| Compound | Symmetry | Method | K_0 [GPa] | measured |
|---|---|---|---|---|
| Hf3Al3C5 | P63/mmc | DFT (r2SCAN) | 213 | - |
| YScPdZn | P4mm | DFT (r2SCAN) | 87 | - |
| YPaC2 | I41/amd | DFT (r2SCAN) | 155 | - |
| CuBTeSe | Cc | hybrid DFT (HSE06) | 82 | - |
| Ba5Au4In | P4/mmm | DFT (r2SCAN) | 33 | - |
| L21 ScNi2In | - | DFT (r2SCAN) | 133 | - |
| Er3Os | Pnma | DFT (r2SCAN) | 73 | - |
| CaZn2N2 | P-3m1 | r²SCAN+rVV10 | 139 | - |
| SrHF3 | Pnma | r²SCAN+rVV10 | 64 | - |
| V9Mn2 | C2/m | DFT (r2SCAN) | 214 | - |
| SmFe10Si2 | Immm | DFT (r2SCAN) | 133 | - |
| Hf2CoCuSn2 | P-4m2 | DFT (r2SCAN) | 131 | - |
| rock-salt InSe | Fm-3m | DFT (r2SCAN) | 58 | bulk modulus 51.2 GPa (rock-salt, high-pressure phase, extrapolated to zero pressure, powder XRD) |
| CsCeCdSe3 | Cmcm | r²SCAN+rVV10 | 24 | - |
| TaNiP | Pnma | DFT (PBEsol) | 255 | - |
| Ti6Zn2CN | Fm-3m | DFT (r2SCAN) | 167 | - |
| AgPtO2 | P2/m | DFT (r2SCAN) | 141 | - |
| Cs2SrPb(CO3)TeF2 | P-6m2 | DFT (r2SCAN) | 38 | - |
| GaSb3Se6 | P21/m | r²SCAN+rVV10 | 23 | - |
| La3Zn3Si | Imm2 | DFT (r2SCAN) | 54 | - |
| Ba10La2Cu3O6N6 | Immm | DFT (PBEsol) | 75 | - |
| La2RuAuC | P4/mmm | DFT (r2SCAN) | 103 | - |
| Ag5Hg | Cmmm | r²SCAN+rVV10 | 107 | - |
| BaMgAsF | P63mc | r²SCAN+rVV10 | 52 | - |